We ran r²SCAN+rVV10 on Cl<sub>6</sub>Fr<sub>2</sub>RbYb [Fm-3m, No. 225] and found that its chlorine electric field gradient (V<sub>zz</sub>) is 2.90 ×10²¹ V/m², its Cl-site field-gradient asymmetry parameter is 0.24, its Cl NQCC (absolute value) is 5.73 MHz and its Cl NQR frequency ν<sub>NQR</sub> (highest line) is 2.89 MHz.

We ran DFT-r2SCAN on AgCs<sub>2</sub>H<sub>6</sub>Rh [P-3m1, No. 164] and found that its average electron effective mass is 1.70 m0.

When an isolated Ir solute atom in B2 RuSi is calculated with DFT-r2SCAN (remark: it replaces Ru), the solution energy at the solubility limit is 0.75 eV and the ΔV is 1.8 Å³ per solute atom.

When the (111) face of AlBiS<sub>2</sub> [C2/c, No. 15] (top layer 2 S, then Bi) is calculated with DFT-r2SCAN, the work function Φ is 4.46 eV.

We ran r²SCAN+U on CeLi<sub>2</sub>MnO<sub>4</sub> [I-4m2, No. 119] and found that its ΔE<sub>f</sub> is -2.63 eV/atom.

We ran DFT-r2SCAN on ScMg5Pd2 [Immm] and found that its n(Sc 3d) per atom summed over filled states is 1.8, its occupied Sc 3d band center relative to the Fermi level is -1.51 eV, its n(Pd 4d) per atom summed over filled states is 9.6 and its occupied Pd 4d band center relative to the Fermi level is -3.19 eV.

We ran PBEsol+SOC on InPt<sub>5</sub>Si [P4/mmm, No. 123] and found that its superconducting transition temperature for μ* = 0.10 is 0.00 K and its superconducting transition temperature for μ* = 0.16 is 0.00 K.

We ran DFT-r2SCAN on Cs<sub>2</sub>O<sub>4</sub>Ru [Pnma, No. 62] and found that its average electron effective mass is 25.00 m0.